DFT results

formula & space group & theory & remark & total spin moment [μB per formula unit] \\
\hline
AgCrVO₄ & Cmcm & PBE+U & another spin order may be lower & 4.00 \\
Nb₂WSe₂S₄ & Cm & rev-vdW-DF2 & - & 0.00 \\
Zr₃Pd₄As₄ & Pm & r2SCAN & - & 0.00 \\
Ca₃VCAs₂ & P-6m2 & PW91 & another spin order may be lower & 2.27 \\
Cu₃FePdNi₃ & P4mm & HSE06 & doubtful: the cell isn't fully relaxed; another spin order may be lower & 6.42 \\
Pb(CO₃)₂ & R-3 & r2SCAN & - & 0.00 \\
Fe₂Co₃Ni₄ & C2/m & LDA & - & 12.34 \\
BiSbTe₃ & R3m & optB86b-vdW & - & 0.00 \\
MnFe₃Al₈ & C222 & r2SCAN & - & 0.99 \\
BaHf2Sn4 & I4/mmm & r2SCAN & - & 0.00 \\
In₂AlO₄ & P6₃/mmc & r2SCAN & - & 0.00 \\
BaCu2SiS4 & I222 & r2SCAN+rVV10 & - & 0.00 \\
LiScS₂ & P4/mmm & r2SCAN & - & 0.00 \\
TaOs3 & Pm-3m & r2SCAN & - & 0.00 \\
Th₃Sn & Pm-3m & r2SCAN & - & 0.00 \\
LaTeBr & Pnma & r2SCAN+rVV10 & - & 0.00 \\
FeGa₂Te₄ & P-42m & PBE & not the ground state & 3.88 \\
LuZnFeO4 & R3m & PBEsol & other calculations of this phase find no net moment & 2.83 \\
V₂Fe₃Pt₃ & Pmmm & r2SCAN & - & 3.77 \\
NiAs-type CrTe & P63/mmc & vdW-DF-C09 & - & 3.78 \\
ZrOI₂ & R3m & r2SCAN+rVV10 & - & 0.00 \\
RbZnScF6 & F-43m & r2SCAN & - & 0.00 \\
La₂HfO₄ & R3m & r2SCAN & the magnetic order is undecided & 0.67 \\
PdPtS3 & P-1 & r2SCAN+rVV10 & - & 0.00 \\